Computed values

We ran DFT-PBE on tetragonal TiNbN₂ (P4/mmm) and found that its unit-cell volume (4 atoms) is 40.95 Å³.
We ran PET-OMat-S (machine-learned potential) on orthorhombic Ti₂PtAl₃ (Cmmm) and found that its unit cell volume is 186.8 Å³, its number of atoms in the cell is 12 and its volume per atom is 15.56 Å³.
When orthorhombic HfPtSi₂ (Pmmm) is calculated with DFT-PBEsol, the unit cell volume (Z = 1) is 60.72 Å³.
We ran DFT-PBE on fcc Hf and found that its unit cell volume is 90.27 Å³, its number of atoms in the cell is 4 and its volume per atom is 22.57 Å³.
We ran r2SCAN+rVV10 on hexagonal CaIrB (P-6m2) and found that its volume of the unit cell is 50.17 Å³ and its number of atoms in the cell is 3.
We ran rev-vdW-DF2 on monoclinic SnBiSbTe₄ (C2/m) and found that its cell volume V (28 atoms) is 933.5 Å³ and its volume per atom is 33.34 Å³.
When trigonal Bi₂Se (P-3m1) is calculated with r2SCAN+rVV10, the volume of the unit cell is 372.0 Å³ and the number of formula units Z is 4.
We ran DFT-HSE06 on Co2NiAl4 (R-3m) and found that its volume of the unit cell (hexagonal axes) is 263.7 Å³, its number of formula units Z is 3 and its volume per atom is 12.56 Å³.
When Li2ScUS4 (P2/m) is calculated with DFT-r2SCAN, the volume of the unit cell (Z = 1) is 157.0 Å³ and the volume per atom is 19.63 Å³.
When trigonal InAl₂Bi₃ (P3m1) is calculated with LAK, the unit cell volume (Z = 1) is 219.8 Å³.
When CsErTa6Br18 (P-31c) is calculated with r2SCAN+rVV10, the conventional cell volume is 1463 Å³ and the number of atoms in the cell is 52.
When B2SeS2 (I41md) is calculated with r2SCAN+rVV10, the cell volume (Z = 4) is 314.4 Å³.
When rhombohedral ordered In₀.₂₅Al₀.₇₅N (R3m) is calculated with DFT-r2SCAN, the unit cell volume (hexagonal axes, 24 atoms) is 279.2 Å³.
We ran rSCAN on tetragonal HfCo₂Si₂ (I4/mmm) and found that its volume of the unit cell is 130.2 Å³ and its number of formula units Z is 2.
We ran DFT-PBE on SnWO5 (Pm) and found that its conventional cell volume is 96.74 Å³ and its number of atoms in the cell is 7.
We ran DFT-PBE on L12 ScPd3 (Pm-3m) and found that its cell volume (Z = 1) is 64.41 Å³.
When Sr2LaAl9 (R-3m) is calculated with PET-OMat-S (machine-learned potential), the volume of the unit cell (hexagonal axes, 36 atoms) is 783.5 Å³.
When monoclinic SrMgP₂O₇ (C2) is calculated with AM05, the unit cell volume is 271.6 Å³ and the number of atoms in the cell is 22.
When monoclinic Na₂LaYTe₃S (Pm) is calculated with DFT-r2SCAN, the unit-cell volume (Z = 1) is 249.5 Å³ and the volume per atom is 31.19 Å³.
When orthorhombic LiCa₂Ge₃ (Pnnm) is calculated with DFT-PBEsol, the unit cell volume is 522.0 Å³, the number of formula units Z is 4 and the volume per atom is 21.75 Å³.
When tetragonal Hf₂ZrSiO₈ (P-4m2) is calculated with SevenNet-l3i5 (machine-learned potential), the unit cell volume (12 atoms) is 130.0 Å³.
We ran DFT-r2SCAN on orthorhombic Ti₂Co₂Sn (Cmmm) and found that its unit cell volume is 154.9 Å³ and its number of formula units Z is 2.
We ran DFT-r2SCAN on tetragonal Eu₂ZnN₂ (I4/mmm) and found that its unit cell volume is 168.1 Å³ and its number of formula units Z is 2.
We ran DFT-r2SCAN on orthorhombic Hf₂RhIr (Pmmn) and found that its cell volume is 138.6 Å³ and its number of formula units Z is 2.
When triclinic Ag₂GaTeSe₄ (P1) is calculated with r2SCAN+rVV10, the volume of the unit cell (8 atoms) is 205.5 Å³ and the volume per atom is 25.69 Å³.
When cubic YGa₃ (Pm-3m) is calculated with DFT-r2SCAN, the unit cell volume (4 atoms) is 76.49 Å³ and the volume per atom is 19.12 Å³.
We ran PET-OMat-S (machine-learned potential) on rhombohedral PbSnSTe (R3m) and found that its unit-cell volume (hexagonal axes, 12 atoms) is 359.9 Å³.
When triclinic ordered MgPbSb₀.₅P₀.₅As (P1) is calculated with DFT-PBEsol, the unit cell volume (16 atoms) is 475.9 Å³.
When BiCl3 (Pnma) is calculated with DFT-PBE, the unit-cell volume is 517.9 Å³, the number of atoms in the cell is 16 and the volume per atom is 32.37 Å³.
We ran DFT-r2SCAN on trigonal SrYAu₂Ge₂ (P-3m1) and found that its cell volume V is 140.0 Å³ and its number of atoms in the cell is 6.
We ran rev-vdW-DF2 on NaCl-type GdAs and found that its cell volume is 201.1 Å³, its number of atoms in the cell is 8 and its volume per atom is 25.14 Å³.
When orthorhombic ScFeCo (Cmcm) is calculated with DFT-PBE, the cell volume V (Z = 8) is 336.5 Å³ and the volume per atom is 14.02 Å³.